{"compound": "Gd₂BiO₂(101) (I4/mmm) on top of InSe(0001) (P6₃/mmc)", "method": "r²SCAN+rVV10", "remark": "this method failed a lab check: work of separation", "interfacial work of separation [J m⁻²]": 0.496}
{"compound": "RbCuAl(PO₄)₂", "space_group": "No. 14", "method": "r²SCAN+U", "mean atoms-in-molecules (AIM) charge on Rb [e]": 0.90, "mean atoms-in-molecules (AIM) charge on Cu [e]": 1.30, "mean atoms-in-molecules (AIM) charge on Al [e]": 2.61, "mean atoms-in-molecules (AIM) charge on P [e]": 3.89, "mean atoms-in-molecules (AIM) charge on O [e]": -1.57}
{"compound": "ZrVCr", "space_group": "No. 74", "method": "r²SCAN", "C_abs/V of a small sphere in water (400–700 nm) [μm²/μm³]": 12, "C_abs/V of a small sphere in water (700–1350 nm) [μm²/μm³]": 3.3}
{"compound": "tetragonal rutile tin dioxide", "system": "Si substitutional on Sn", "method": "r²SCAN", "ε(1+/0) − Ev [eV]": -0.10}
{"compound": "Ca3Au on amorphous Al2O3", "method": "r²SCAN", "remark": "a learned potential made the glass; this method failed a lab check: effective work function on HfO₂", "WF_eff [eV]": 3.26}
{"compound": "InTa(PO₄)₂", "space_group": "No. 12", "system": "n-type carriers", "method": "r²SCAN+SOC", "S (300 K, doping 1e+18 cm⁻³) [uV/K]": -608, "S (300 K, doping 1e+19 cm⁻³) [uV/K]": -412, "S (300 K, doping 1e+20 cm⁻³) [uV/K]": -227, "S (300 K, doping 1e+21 cm⁻³) [uV/K]": -87}
{"compound": "Dy₂Co(SO₄)₂(TeO₃)₂", "space_group": "No. 2", "method": "r²SCAN+U", "Weiss constant θ without 4f-electron moments [K]": -2.1}
{"compound": "glassy HfO₂–Bi₂O₃–SiO₂ (62.8 mol% HfO₂, 16.3 mol% Bi₂O₃, 20.9 mol% SiO₂)", "method": "r²SCAN+rVV10", "remark": "a learned potential made the glass; this method failed its lab check; its conductivities tend to be low", "Allen–Feldman (AF) thermal conductivity at room temperature [W/m-K]": 0.644, "thermal diffusivity a (T = 300 K) [mm²/s]": 0.284}
{"compound": "nickel germanide", "space_group": "No. 194", "method": "r²SCAN", "reflectivity (450 nm) [%]": 52, "reflectivity (550 nm) [%]": 59, "reflectivity (633 nm) [%]": 55, "reflectivity (650 nm) [%]": 56}
{"compound": "L11 PtCu", "space_group": "R-3m", "method": "r²SCAN", "percentage change in lattice constant a for a volume change of 1%": 0.31, "percent c-axis strain at 1% volumetric strain": 0.37}
{"compound": "hafnium lead carbide MAX phase", "method": "r²SCAN", "density [g/cm3]": 13.32, "signed distance to the hull of all other phases (positive above) [meV/atom]": -40, "atomization energy per atom [eV per atom]": 6.51, "electronic DOS g(EF) [per eV per atom]": 0.36}
{"compound": "ordered In₀.₂Ga₀.₈P₀.₈Sb₀.₂", "space_group": "No. 44", "system": "neutral Ga-on-P antisite defect (next to 4 Ga), 30-atom supercell", "method": "r²SCAN+D4", "remark": "doubtful: the moment doesn't fit the electron count, so bands are partly filled on this k-mesh", "total spin moment ms of the cell [μB]": 0.794, "largest atomic spin magnetic moment [μB]": 0.084}